{"formula": "GdScGe", "sg": "I4/mmm, #139", "xc": "GGA-PBEsol", "current-weighted average electron MFP ⟨ℓ⟩ at 300 K [nm]": 3.4}